Computed values

tetragonal PbTiO3 in P4mm | HSEsol | calculated E_g (direct): 3.92 eV
Tl2PbBe2F8 in R-3m | HSE06 | calculated E_g (direct): 5.90 eV
Rb3PdO2 in Pnnm, no. 58 | HSE06 | calculated E_g (direct): 1.89 eV
Sm2SiO4Se in Pbcm, no. 57 | HSE06 (remark: 4f levels left out) | calculated E_g (direct): 3.69 eV
InNbO4 in Pnc2, no. 30 | GW (G0W0@r²SCAN) | calculated E_g (direct): 5.21 eV | quasiparticle weight at the valence band maximum: 0.75 | CBM quasiparticle weight Z: 0.80 | calculated fundamental gap including spin–orbit effects: 5.16 eV | calculated direct gap E_g,dir with spin-orbit coupling included: 5.18 eV
YbAlPO in Pmc21, no. 26 | HSE06 | calculated E_g (direct): 1.60 eV | calculated fundamental gap including spin–orbit effects: 1.07 eV | calculated direct gap E_g,dir with spin-orbit coupling included: 1.12 eV
Y2Cu2O5 in I41/amd | HSE06 | calculated E_g (direct): 2.48 eV | mass density: 5.29 g/cm³ | E_compound − E_competing phases: 262 meV atom⁻¹
SrGeF4 in P4/nmm | r²SCAN+rVV10 | calculated E_g (direct): 4.58 eV
Sn2TeSe6 in C2/m, no. 12 | HSE06 | calculated E_g (direct): 1.37 eV | calculated fundamental gap including spin–orbit effects: 0.59 eV | calculated direct gap E_g,dir with spin-orbit coupling included: 1.29 eV
Ca10(AsO4)6(CO3) in P1, no. 1 | r²SCAN | calculated E_g (direct): 4.43 eV
CuAsS2 in Pnma, no. 62 | HSE06 | calculated E_g (direct): 1.20 eV | calculated fundamental gap including spin–orbit effects: 1.15 eV
LiEuNiF6 in P-31c | HSE06 | calculated E_g (direct): 3.39 eV
GdY3O6 in C2, no. 5 | HSE06 | calculated E_g (direct): 5.52 eV
Dy2TiO5 in Pnma, no. 62 | HSE06 (remark: 4f levels left out) | calculated E_g (direct): 5.29 eV
Rb2ZnSeS in P21/m, no. 11 | r²SCAN+rVV10 | calculated E_g (direct): 1.62 eV
C8H10BLiO10 in P-1, no. 2 | r²SCAN+rVV10 | calculated E_g (direct): 3.25 eV